Simulation summary

cubic Kr (krypton) (space group Im-3m, cubic)
functional: HSE06+D3
V/N: 57.6 Å3/atom